r²SCAN+rVV10, against HSE06's band edges gives the point defect P(S) in arsenic(III) sulfide (space group Fd-3m, #227) an EC − ED of 1.33 eV, an acceptor transition level relative to the valence band maximum of 1.95 eV, a deepest defect energy level (above the VBM or below the CBM, whichever is closer) of 1.33 eV, a peak position of the acceptor luminescence band of 1.39 eV and a classical capture barrier height in the configuration coordinate diagram of 0.86 eV.

DFT-r2SCAN predicts that silver chromium sulfide (AgCr2S4) (space group Fd-3m, #227) has an average on-site force constant of Ag of 84 N/m, an average on-site force constant of Cr of 143 N/m and an average on-site force constant of S of 135 N/m.

r²SCAN+U predicts that a random alloy of YV0.25Al0.75O3 (space group Pnma) has a mean absolute spin magnetic moment within V atomic spheres of 1.48 μB.

DFT-r2SCAN gives intermetallic Ta3Mo4 (space group R-3m, #166) a spectral width of the hyperbolic regime of 0.00 eV and an average interband contribution to Im(ε) in the 800–2500 nm range of 41.

DFT-r2SCAN predicts that rhodium copper germanide (Rh7CuGe8) (space group Cm, #8) has a bulk modulus K of 166 GPa.

DFT-PBEsol gives rubidium palladium sulfide (Rb2PdS2) (space group Immm, #71) (+1% uniaxial strain along [100], other dimensions held) a lowest zone-centre optic mode frequency (negative when imaginary) of 57.10 1/cm, a mean clamped-ion dielectric constant of 5.757 and a polarization-averaged long-wavelength refractive index of 2.399.

GW (G0W0 from r²SCAN) gives ordered W0.75Mo0.25Te0.5Se1.5 (space group P-6m2, #187) a theoretical smallest valence-to-conduction band separation at the same k-point of 1.12 eV, a quasiparticle renormalization factor Z at the VBM of 0.74, a spectral weight of the quasiparticle peak at the CBM of 0.76, a theoretical band gap in the presence of spin-orbit coupling of 0.98 eV and a theoretical direct band gap with SOC of 0.98 eV.

DFT-r2SCAN predicts that sodium uranium hafnium sulfide (Na2U2HfS6) (space group C2/m, #12) has a Drude plasma frequency of 0.38 eV, a r.m.s. Fermi speed of 1.79 ×10⁵ m/s, a ρλ of 716 ×10⁻¹⁶ Ω m², a lowest plasma frequency ωp of 0.16 eV, a highest plasma frequency ωp in any direction of 0.47 eV and a resistivity scaling figure of merit ρλ for the best axis of 472 ×10⁻¹⁶ Ω m².

DFT-r2SCAN predicts that gadolinium cobalt silicide (GdCoSi2) (space group Cmcm, #63) has a normalized volume derivative of the magnetic moment, (V/M)(dM/dV) of 0.26 and a bulk modulus B of 128 GPa.

r²SCAN+U gives quadruple perovskite Fe4Cu3EuO12 a splitting between the top valence band and the next same-spin band of 0.00 eV.

r²SCAN+D3(BJ) gives KAgF2 (space group P63/mmc) a theoretical direct gap Eg,dir of 2.559 eV.

DFT-HSE06 predicts that rubidium triborate (space group P2_12_12_1, #19) has a theoretical Eg of 7.34 eV.

r²SCAN+rVV10 predicts that C14H14N4O6 (space group P-1) has an E above hull of 429 meV/atom, a cohesive energy per atom of 4.80 eV atom⁻¹ and a ρ of 1.63 g/cm³.

DFT-r2SCAN predicts that calcium ruthenium lead oxide (CaRuPb2O6) (space group R-3, #148) (+3% uniaxial strain along [1-100]) has a net spin moment of 0.20 Bohr magnetons per atom.

DFT-r2SCAN predicts that calcium carbide (CaC6) (space group P6_3/mmc, #194) has an average Ca Bader charge of 1.36 e and an average C Bader charge of -0.23 e.

DFT-r2SCAN gives Sr2ScRuO6 (space group C2/m) a theoretical Eg of 0.78 eV.

MACE-MPA-0+D3(BJ) (machine-learned potential) predicts that the (010) HgPbBaO2Br2 surface (space group Cm, #8) (6.2 Å film) has a surface energy γ of 0.54 J m⁻².

DFT-r2SCAN predicts that intermetallic YScSn2 (space group Pmc2_1, #26) has an electronic density of states N(EF) with SO coupling of 0.48 per eV per atom.

vdW-DF3-opt2 gives the point defect Ag(Sb) (site 3 of 3) in δ-Sb2Te (4.17% Ag) a density of states within about 0.4 eV of the Fermi energy of 0.293 states/eV per atom.

rigid-ion Morse (force field) predicts that BaTiO3 (space group Amm2) (+4.5% shear strain between [010] and [100]) (remark: doubtful) has a strain energy of 10.59 meV/atom and a σ_shear of 5.883 GPa.

DFT-r2SCAN predicts that Pt3As2 (space group Ibam) has an electronic density of states N(EF) with SO coupling of 0.28 per eV per atom.

DFT (LDA) gives intermetallic Al2Au2Sn (space group P3m1, #156) (on the lattice of Ga2Au2Sn) a density of states within about 0.2 eV of the Fermi energy of 0.421 states/eV per atom.

DFT-r2SCAN predicts that BaYPt2Ga2 (space group P-3m1) has an unscreened Drude plasma energy of 4.48 eV, a smallest principal Drude plasma energy ħω_p of 2.21 eV, an energy of the lowest plasmon mode of 11.96 eV, a Q_LSP (−ε′/ε″) at 633 nm of 0.55, a percentage of solar radiation absorbed by an opaque slab of 40 % and a T_lum (film thickness 10 nm) of 42 %.

DFT-r2SCAN predicts that CaAuZn5 (space group Pnma) has an average Ca Bader charge of 1.37 e, an average Au Bader charge of -1.04 e and an average Zn Bader charge of -0.07 e.

DFT-r2SCAN gives lanthanum scandium indium oxide (La2ScInO) (space group P4/mmm, #123) an average interband contribution to Im(ε) in the 800–2500 nm range of 33.

DFT-PBEsol predicts that niobium ruthenium nitride (Nb3RuN4) (space group P-3m1, #164) has a ρ of 8.705 g/cm³, a mean nearest-neighbour (NN) spacing of 2.185 Å, an a-axis lattice constant of 2.927 Å, a c-axis length of 11.21 Å and a mean Nb-site bond distance (CN = 6) of 2.203 Å.

r²SCAN+rVV10 gives ordered Cs0.5K0.5BrF (space group I4mm, #107) an electron band mass of 1.60 m0.

DFT-HSE06 gives Rb3BiCd2O6 (space group C2/m) a theoretical Eg of 2.49 eV.

DFT-r2SCAN gives intermetallic Sc2Au2Ga (space group P4/mbm, #127) an electronic density of states N(EF) with SO coupling of 0.56 per eV per atom.

r²SCAN+U gives NiMgKAtO6 (space group P312, #149) a density of states effective mass for electrons of 1.0 m0, a conduction band effective density of states Nc at 300 K of 2.6e+19 per cm³, a ΔE to next CB (same spin) of 0.37 eV, a mh of 13 m0, a valence-band density-of-states effective mass of 15 m0 and a valence-band effective DOS at 300 K of 1.5e+21 per cm³.

r²SCAN+rVV10 gives a face-centered cubic palladium (111)/orthorhombic copper antimony disulfide (001) junction (remark: this method failed a lab check: work of separation) a work per unit area to separate the interface into two free surfaces of 2.02 J m⁻².

r²SCAN+rVV10 predicts that a cubic scandium antimonide (100)/orthorhombic aluminum tantalate (010) junction has a closest atomic contact across the interface of 2.21 Å and an interfacial dipole energy of 0.975 eV.